* cristobalite-type BPO4 [I-4]: r²SCAN unit cell volume 126.1 Å³, number of formula units Z 2
* alpha-TiNI [Pmmn]: vdW-DF3-opt2 unit cell volume (6 atoms) 123.9 Å³, volume per atom 20.65 Å³
* Ca2MgTeO6 [C2/m]: PBEsol unit cell volume (20 atoms) 234.6 Å³
* antifluorite K2PtBr6: r²SCAN unit cell volume 1115 Å³, number of atoms in the cell 36, volume per atom 30.97 Å³
* Pt4Si [I4/m]: r²SCAN unit cell volume (Z = 2) 152.4 Å³
* Pb4CdSe5 [I4/mmm]: PBEsol unit cell volume (20 atoms) 547.1 Å³
* Hf3ZrCN2 [R3m]: MACE-MPA-0 (machine-learned potential) unit cell volume (hexagonal axes) 288.3 Å³, number of formula units Z 3
* TlBa2BiS4 [Cmmm]: r2SCAN+rVV10 unit cell volume 476.6 Å³, number of atoms in the cell 16
* Sc2NbSbO8 [Cmmm]: r²SCAN unit cell volume 286.0 Å³, number of formula units Z 2, volume per atom 11.92 Å³
* CuSe [P4/nmm]: r2SCAN+D3(BJ) unit cell volume 74.84 Å³, number of atoms in the cell 4
* Nb3WMo2 [Imma]: PET-OMAD-S (machine-learned potential) unit cell volume (24 atoms) 393.1 Å³
* β-MnNi: PET-OMat-S (machine-learned potential) unit cell volume 24.71 Å³, number of formula units Z 1, volume per atom 12.35 Å³